First-principles data

With r²SCAN, we obtain for Hf7TiO16 (P-1) a molar heat capacity at constant volume at 50 K of 62 J/(mol K), a molar heat capacity at constant volume at 100 K of 175 J/(mol K), a molar heat capacity at constant volume at 200 K of 350 J/(mol K), a molar heat capacity at constant volume at 298 K of 449 J/(mol K), a molar heat capacity at constant volume at 600 K of 552 J/(mol K) and a molar heat capacity at constant volume at 1000 K of 581 J/(mol K).